Computed values

* CoTl2GeO6 [R3]: r²SCAN+U average net Bader charge per Tl atom 1.62 e, average net Bader charge per Co atom 1.43 e, average net Bader charge per Ge atom 2.50 e, average net Bader charge per O atom -1.19 e
* thallium copper zirconium selenide (Tl2Cu2ZrSe4) [C2/m]: DFT-r2SCAN average net Bader charge per Tl atom 0.58 e, average net Bader charge per Cu atom 0.36 e, average net Bader charge per Zr atom 2.01 e, average net Bader charge per Se atom -0.98 e
* Fr3H2F [Immm]: r²SCAN+rVV10 average net Bader charge per Fr atom 0.80 e, average net Bader charge per H atom -0.75 e, average net Bader charge per F atom -0.90 e
* Ca2Mg3Cd [P63/mmc]: DFT-r2SCAN average net Bader charge per Ca atom 1.27 e, average net Bader charge per Mg atom 0.14 e, average net Bader charge per Cd atom -2.95 e
* titanium rhodium carbide (Ti3RhC) [Cmcm]: DFT-r2SCAN average net Bader charge per Ti atom 1.37 e, average net Bader charge per Rh atom -1.99 e, average net Bader charge per C atom -2.11 e
* intermetallic Mn2Co [I4/mmm]: DFT-r2SCAN average net Bader charge per Mn atom 0.27 e, average net Bader charge per Co atom -0.53 e
* Bi12FeO20 [I222]: r²SCAN+U average net Bader charge per Bi atom 1.89 e, average net Bader charge per Fe atom 1.80 e, average net Bader charge per O atom -1.22 e
* niobium palladium antimonide (NbPd14Sb) [P4/mmm]: DFT-r2SCAN average net Bader charge per Nb atom 1.57 e, average net Bader charge per Pd atom -0.17 e, average net Bader charge per Sb atom 0.74 e
* intermetallic YPd8Zn2 [C2/m]: DFT-r2SCAN average net Bader charge per Y atom 1.74 e, average net Bader charge per Pd atom -0.35 e, average net Bader charge per Zn atom 0.52 e
* Ca2Ti6O11N2 [Cm]: DFT-r2SCAN average net Bader charge per Ca atom 1.66 e, average net Bader charge per Ti atom 2.25 e, average net Bader charge per O atom -1.26 e, average net Bader charge per N atom -1.46 e
* NH4HS2O7 [P21/c]: r²SCAN+rVV10 average net Bader charge per N atom -1.15 e, average net Bader charge per H atom 0.54 e, average net Bader charge per S atom 3.96 e, average net Bader charge per O atom -1.36 e
* ClF6B [P21/c]: r²SCAN+rVV10 average net Bader charge per B atom 2.52 e, average net Bader charge per Cl atom 1.47 e, average net Bader charge per F atom -0.66 e
* barium copper fluoride (BaCu2F6) [C2/m]: r²SCAN+U average net Bader charge per Ba atom 1.77 e, average net Bader charge per Cu atom 1.43 e, average net Bader charge per F atom -0.77 e
* TiW [Fd-3m]: DFT-r2SCAN average net Bader charge per Ti atom 1.12 e, average net Bader charge per W atom -1.12 e
* MgCrAu14 [P4/mmm]: DFT-r2SCAN average net Bader charge per Mg atom 1.66 e, average net Bader charge per Cr atom 1.03 e, average net Bader charge per Au atom -0.19 e
* intermetallic Sc2Fe9Ga8 [R-3m]: DFT-r2SCAN average net Bader charge per Sc atom 1.53 e, average net Bader charge per Fe atom -0.17 e, average net Bader charge per Ga atom -0.19 e
* chromium vanadium oxide (CrV2O6) [P-1]: r²SCAN+U average net Bader charge per Cr atom 1.94 e, average net Bader charge per V atom 2.25 e, average net Bader charge per O atom -1.07 e
* TlFeBr4 [I41/amd]: r²SCAN+U+rVV10 average net Bader charge per Tl atom 0.74 e, average net Bader charge per Fe atom 1.42 e, average net Bader charge per Br atom -0.54 e
* intermetallic Ag5Al2 [C2/c]: DFT-r2SCAN average net Bader charge per Ag atom -0.39 e, average net Bader charge per Al atom 0.97 e
* TiNi5Al4 [P4/mmm]: DFT-r2SCAN average net Bader charge per Ti atom 1.29 e, average net Bader charge per Ni atom -1.76 e, average net Bader charge per Al atom 1.87 e
* intermetallic SrAu2Sn3 [C2/m]: DFT-r2SCAN average net Bader charge per Sr atom 1.42 e, average net Bader charge per Au atom -1.04 e, average net Bader charge per Sn atom 0.22 e
* intermetallic Hf6ZrAl [Amm2]: DFT-r2SCAN average net Bader charge per Hf atom 0.09 e, average net Bader charge per Zr atom 0.47 e, average net Bader charge per Al atom -1.03 e
* intermetallic ScMgPdPt [P4mm]: DFT-r2SCAN average net Bader charge per Sc atom 1.65 e, average net Bader charge per Mg atom 1.60 e, average net Bader charge per Pd atom -1.46 e, average net Bader charge per Pt atom -1.79 e
* intermetallic Ca4Pd3Zn [I4/mcm]: DFT-r2SCAN average net Bader charge per Ca atom 1.28 e, average net Bader charge per Pd atom -1.71 e, average net Bader charge per Zn atom 0.00 e